Calculated properties

Cs2SrZn2SeS3 (Cm)
functional: DFT-PBEsol
hole conductivity effective mass (directional harmonic mean): 0.730 m₀
G_Hill: 16.84 GPa
modulus of elasticity (Hill average): 42.05 GPa
maximum phonon frequency at Γ (simulation cell): 313.3 1/cm
mixing enthalpy with respect to C2/m Cs2SrZn2Se4 and C2/m Cs2SrZn2S4: -1.507 meV/atom
νH: 0.248